Calculated properties

Task: estimate the r²SCAN result for Hf5TiIn2 [C222].
Answer: average nearest-neighbor distance around Hf (CN = 12) 3.112 Å